Formula; Space group; Case; Theory; Distance from Cu to its farthest first-shell neighbor [Å]; Lattice strain Δd/d_0 of the (001) planes [%]
Ba₂CuNiO₄; C2/m, no. 12; ε_biax = -3% in the (001) plane; DFT-HSE06; 1.944; 1.906